r²SCAN+rVV10 with HSE06 band edges gives F-43m CdS(110) on P-4m2 InGaP2(100) [zincblende (110)] (remark: not checked against measurements) a VBO (CdS relative to InGaP2) of -1.02 eV and a CBO (CdS relative to InGaP2) of -0.69 eV.

r²SCAN predicts that tetragonal Y2Ru4Ge3P [P4mm] has an ε′(633 nm) of 6.1 and an imaginary part of the dielectric function at 633 nm of 14.